- cubic Ag5Ba (F-43m): PBEsol+U density of states within about 0.2 eV of the Fermi energy 0.602 states/eV per atom
- L12 Rh3Ta, +2.4% uniaxial strain along [001]: TM density of states within about 0.2 eV of the Fermi energy 0.523 states/eV per atom, average Fermi velocity 5.204 10⁵ m/s, E_strain 8.283 meV/atom, uniaxial stress σ (positive in tension) 7.842 GPa